Calculated properties

DFT (PBEsol) predicts that sodium iron trifluoride [Cmcm] has a cell volume (Z = 4) of 229.8 Å³.
DFT (PBE) predicts that BMn₃ [Cmcm] (remark: doubtful) has a cell volume (Z = 4) of 149.0 Å³ and a volume per atom of 9.313 Å³.